Computed values

At the PBEsol+DMFT level, HfTiTaFe in Fmmm shows a γ of 19.488 mJ/(mol K²). At the PBEsol+DMFT level, WPd₆Zn in P4/mmm shows a γ of 6.416 mJ/(mol K²).